{"formula": "SrTa₂Si₂C", "sg": "P4/mmm", "xc": "LAK", "cell volume (6 atoms) [Å³]": 108.8, "volume per atom [Å³]": 18.14}
{"formula": "Cu6NiS7", "sg": "P3m1", "xc": "r2SCAN", "unit cell volume [Å³]": 236.5, "number of atoms in the cell": 14, "volume per atom [Å³]": 16.89}
{"formula": "CdBiP", "sg": "I2₁2₁2₁", "xc": "r2SCAN", "unit cell volume (Z = 4) [Å³]": 332.0}
{"formula": "RbAlHf₂O₆", "sg": "P4/mmm", "xc": "PBEsol", "unit-cell volume [Å³]": 141.4, "number of formula units Z": 1}
{"formula": "CdZn₄Se₂Te₃", "sg": "R3m", "xc": "SevenNet-l3i5 (machine-learned potential)", "unit cell volume (hexagonal axes) [Å³]": 853.1, "number of formula units Z": 3}
{"formula": "Nb₄InC₂Se", "sg": "P6̄m2", "xc": "PET-OMAD-S (machine-learned potential)", "unit-cell volume [Å³]": 119.6, "number of atoms in the cell": 8, "volume per atom [Å³]": 14.94}
{"formula": "NaCl-type erbium arsenide", "xc": "SevenNet-0 (machine-learned potential)", "unit cell volume [Å³]": 192.4, "number of formula units Z": 4}
{"formula": "Mn2Al3Ga3", "sg": "C222", "xc": "SevenNet-0 (machine-learned potential)", "unit cell volume (16 atoms) [Å³]": 228.2}
{"formula": "wurtzite ZnO", "sg": "P63mc", "xc": "RPBE", "unit cell volume [Å³]": 51.43, "number of formula units Z": 2, "volume per atom [Å³]": 12.86}
{"formula": "YZnGa₂", "sg": "P4/mmm", "xc": "HSE06", "unit cell volume [Å³]": 76.17, "number of formula units Z": 1}
{"formula": "WSSe", "sg": "P3m1", "xc": "PET-OMAD-S+D3(BJ) (machine-learned potential)", "unit-cell volume (Z = 4) [Å³]": 211.5, "volume per atom [Å³]": 17.63}
{"formula": "GeAlSbSe", "sg": "P3m1", "xc": "BEEF-vdW", "volume of the conventional unit cell (Z = 1) [Å³]": 121.4, "volume per atom [Å³]": 30.35}
{"formula": "B-tantala", "sg": "C2/c", "xc": "optB88-vdW", "cell volume (Z = 4) [Å³]": 333.8}
{"formula": "ScAuZnAl", "sg": "F4̄3m", "xc": "HSE06", "unit cell volume (Z = 4) [Å³]": 272.7, "volume per atom [Å³]": 17.04}
{"formula": "La4Pt3Te", "sg": "P63/mmc", "xc": "r2SCAN", "unit cell volume (16 atoms) [Å³]": 468.0}
{"formula": "lanthanum niobate", "sg": "I4₁/a", "xc": "PET-OMAD-S (machine-learned potential)", "unit cell volume [Å³]": 341.7, "number of atoms in the cell": 24}